First-principles data

GGA-PBEsol predicts that tungsten titanium carbide (WTi4C5) (space group #160) has a unit cell volume (hexagonal axes) of 335.6 Å³, a number of atoms in the cell of 30 and a volume per atom of 11.19 Å³.